Calculated properties

When SrVOF5 [Pbcm] is calculated with DFT-r2SCAN (remark: has imaginary modes), the most negative phonon frequency is -35 1/cm, the high-frequency edge of the phonon DOS is 1101 1/cm and the highest LO phonon frequency at Γ is 1101 1/cm.

When BaLaAuTe<sub>3</sub> [Cmcm] is calculated with r2SCAN+rVV10 (remark: has imaginary modes), the most negative phonon frequency is -7 1/cm, the high-frequency edge of the phonon DOS is 164 1/cm and the highest LO phonon frequency at Γ is 164 1/cm.